First-principles data

Calculations on PdPtGe in P63mc, no. 186 (+2.4% equibiaxial strain in (0001)) with DFT (LDA) yield an average volume per atom of 15.3 Å3/atom. With HISS, we obtain for PtPdNiGa in Pmmm an average volume per atom of 13.9 Å3/atom. With r2SCAN+rVV10, we obtain for BaAg2SiTe2Se2 in C2, no. 5 an average volume per atom of 28.5 Å3/atom. Calculations on Y3RhZn in Fmmm, no. 69 with DFT (r2SCAN) yield an average volume per atom of 23.8 Å3/atom. Calculations on LiZnSbO4 in I-4, no. 82 with DFT-PBEsol yield an average volume per atom of 13.9 Å3/atom. With vdW-DF-cx, we obtain for 3R-niobium disulfide in R3m, no. 160 an average volume per atom of 18.9 Å3/atom. With DFT (r2SCAN), we obtain for Si8BC6N in Pm, no. 6 (spin-restricted) an average volume per atom of 10.5 Å3/atom. With r2SCAN+rVV10, we obtain for Ce2NSCl2 in Pmc21, no. 26 an average volume per atom of 20.3 Å3/atom. Calculations on BaSiO3 in P212121 (+1.2% biaxial strain in the (001) plane) with DFT-PBEsol yield an average volume per atom of 16.0 Å3/atom. With DFT (r2SCAN), we obtain for Cr3Ge in Fm-3m, no. 225 (-0.5% equibiaxial strain in (111)) an average volume per atom of 13.1 Å3/atom. With DFT (r2SCAN), we obtain for W3NbC4 in Amm2, no. 38 an average volume per atom of 10.7 Å3/atom. Calculations on Cd2MnTe3 in I-4m2, no. 119 with HSEsol yield an average volume per atom of 33.0 Å3/atom. Calculations on Na2Ni2CoO6 in C2/m, no. 12 with r2SCAN+U yield an average volume per atom of 10.4 Å3/atom. With DFT (r2SCAN), we obtain for MgS2 in Pnnm, no. 58 an average volume per atom of 19.4 Å3/atom. Calculations on Sr4TaNbO9 in P3c1, no. 158 with PET-OMat-S (machine-learned potential) yield an average volume per atom of 15.7 Å3/atom. Calculations on CaCoGe in Pnma, no. 62 (under an applied pressure of 6 GPa) with rMS-RPBEl yield an average volume per atom of 16.6 Å3/atom. Calculations on TaPtGa in F-43m with DFT (r2SCAN) yield an average volume per atom of 18.1 Å3/atom. With GFN1-xTB (tight binding), we obtain for Si4GeSn3 in P3m1, no. 156 an average volume per atom of 26.1 Å3/atom. Calculations on Ga2AlSbTe6 in P1, no. 1 (spin-restricted) with r2SCAN+rVV10 yield an average volume per atom of 32.5 Å3/atom. With DFT (r2SCAN), we obtain for Ag2ZnF5 in Cmcm, no. 63 an average volume per atom of 15.5 Å3/atom. With MACE-MPA-0 (machine-learned potential), we obtain for La5SbBi4 in I4/m, no. 87 an average volume per atom of 36.8 Å3/atom. With DFT (r2SCAN), we obtain for W2AlSi3 in P4mm an average volume per atom of 13.8 Å3/atom. Calculations on CaMn2Bi2 in P21/m, no. 11 with DFT (r2SCAN) yield an average volume per atom of 26.5 Å3/atom. With r2SCAN+U+rVV10, we obtain for K2WBr4F2 in C2/m, no. 12 an average volume per atom of 26.4 Å3/atom.